Simulation summary

Task: estimate the MS-PBEl result for Ge1 Mo2 Si3 (space group Amm2).
Answer: unit-cell volume 165.4 Å³, number of formula units Z 2 and volume per atom 13.78 Å³

Task: estimate the HSE06 result for Zr2Nb2C3 (space group C2/m).
Answer: unit cell volume (Z = 2) 190.2 Å³

Task: estimate the r²SCAN result for Ca4AuIn (space group P21/m).
Answer: cell volume V (12 atoms) 370.8 Å³

Q: What does optB88-vdW give for L12 LuGa3?
A: The volume of the unit cell (4 atoms) is 74.74 Å³ and the volume per atom is 18.68 Å³.